Calculations on orthorhombic InAlPAs (space group No. 25) with PBEsol+D3(BJ) yield a volume of the unit cell of 93.36 Å³, a number of formula units Z of 1 and a volume per atom of 23.34 Å³.
Calculations on orthorhombic Ta3Nb2Ru3 (space group No. 65) with PET-OMat-S (machine-learned potential) yield a volume of the unit cell (Z = 2) of 263.9 Å³.
With DFT-PBE, we obtain for orthorhombic Rb2AgVS4 (space group No. 70) a volume of the unit cell of 1906 Å³, a number of formula units Z of 8 and a volume per atom of 29.78 Å³.
With MACE-MPA-0 (machine-learned potential), we obtain for SrCaO2 (space group I41/amd) a volume of the unit cell (16 atoms) of 253.8 Å³.